At the r²SCAN+rVV10 level, Y3In3ZrSe8 (No. 166) shows a me* of 0.72 m_e.